r2SCAN + SOC gives mobile holes (h⁺) in orthorhombic Ru1 Si1 Ti1 [Pnma] (remark: The undoped crystal's own electrons and holes change the coefficient by 10 μV/K or more up to 10²¹ per cm³ at 300 K, up to 10²¹ at 600 K and up to 10²¹ at 900 K, and the second set's often at heavier doping and lower temperature too. Those values, of which some even have their sign reversed, hang on the overlap, and on giving electrons and holes the same relaxation time. HSE06 gives these bands no gap) a S (900 K, doping 1e+18 cm⁻³) of -22 μV/K, a S (900 K, doping 1e+19 cm⁻³) of -22 μV/K, a S (900 K, doping 1e+20 cm⁻³) of -19 μV/K and a S (900 K, doping 1e+21 cm⁻³) of 12 μV/K.
HSE06 + SOC gives holes in InAlS2 [C2/c] a S (900 K, doping 1e+18 cm⁻³) of 546 μV/K, a S (900 K, doping 1e+19 cm⁻³) of 499 μV/K, a S (900 K, doping 1e+20 cm⁻³) of 304 μV/K and a S (900 K, doping 1e+21 cm⁻³) of 118 μV/K.
r2SCAN + SOC predicts that conduction electrons in monoclinic Bi2 F1 In1 S4 [C2/m] has a S (900 K, doping 1e+18 cm⁻³) of -688 μV/K, a S (900 K, doping 1e+19 cm⁻³) of -490 μV/K, a S (900 K, doping 1e+20 cm⁻³) of -294 μV/K and a S (900 K, doping 1e+21 cm⁻³) of -122 μV/K.
HSE06 + SOC predicts that mobile holes (h⁺) in monoclinic Ba2BiSbO6 has a S (900 K, doping 1e+18 cm⁻³) of 722 μV/K, a S (900 K, doping 1e+19 cm⁻³) of 524 μV/K, a S (900 K, doping 1e+20 cm⁻³) of 327 μV/K and a S (900 K, doping 1e+21 cm⁻³) of 135 μV/K.
HSE06 + SOC predicts that mobile holes (h⁺) in dolomite CaMg(CO3)2 [R-3] (remark: The holes are so heavy that they may hop rather than move in bands, which the calculation assumes) has a S (900 K, doping 1e+18 cm⁻³) of 899 μV/K, a S (900 K, doping 1e+19 cm⁻³) of 701 μV/K, a S (900 K, doping 1e+20 cm⁻³) of 502 μV/K and a S (900 K, doping 1e+21 cm⁻³) of 303 μV/K.
r2SCAN + SOC gives mobile holes (h⁺) in tetragonal Bi3 O2 Se3 [I4/mmm] (remark: The undoped crystal's own electrons and holes change the coefficient by 10 μV/K or more up to 10¹⁹ per cm³ at 300 K, up to 10²⁰ at 600 K and up to 10²⁰ at 900 K, and the second set's often at heavier doping and lower temperature too. Those values, of which some even have their sign reversed, hang on the gap, and on giving electrons and holes the same relaxation time. r2SCAN usually makes a gap too narrow) a S (900 K, doping 1e+18 cm⁻³) of -106 μV/K, a S (900 K, doping 1e+19 cm⁻³) of -99 μV/K, a S (900 K, doping 1e+20 cm⁻³) of 5 μV/K and a S (900 K, doping 1e+21 cm⁻³) of 133 μV/K.
r2SCAN + SOC gives conduction electrons in trigonal Bi4 Ge1 Se7 [P-3m1] (remark: The undoped crystal's own electrons and holes change the coefficient by 10 μV/K or more up to 10¹⁸ per cm³ at 300 K, up to 10¹⁹ at 600 K and up to 10¹⁹ at 900 K, and the second set's often at heavier doping and lower temperature too. Those values hang on the gap, and on giving electrons and holes the same relaxation time. r2SCAN usually makes a gap too narrow. HSE06 gives these bands a gap of 0.23 eV) a S (900 K, doping 1e+19 cm⁻³) of -96 μV/K and a S (900 K, doping 1e+20 cm⁻³) of -121 μV/K.
HSE06 + SOC gives mobile holes (h⁺) in α-Mg2V2O7 (remark: The holes are so heavy that they may hop rather than move in bands, which the calculation assumes) a S (900 K, doping 1e+18 cm⁻³) of 811 μV/K, a S (900 K, doping 1e+19 cm⁻³) of 612 μV/K, a S (900 K, doping 1e+20 cm⁻³) of 414 μV/K and a S (900 K, doping 1e+21 cm⁻³) of 218 μV/K.